Computed values

| compound | symmetry | theory | remark | result |
|---|---|---|---|---|
| Y$_{2}$MnPd$_{4}$As$_{3}$ | P-4m2 | DFT (r2SCAN) | another spin order may be lower | magnetic moment per formula unit 4.52 μB |
| CrFeRh$_{2}$ | I4/mmm | DFT (r2SCAN) | other calculations of this phase find no net moment | total magnetic moment per formula unit 5.29 μB |
| Ti$_{28}$Al$_{16}$N$_{17}$ | P3m1 | DFT (r2SCAN) | - | net moment per formula unit 0.00 μB |
| NdGa3 | Pm-3m | WC | - | magnetic moment per formula unit 0.00 μB |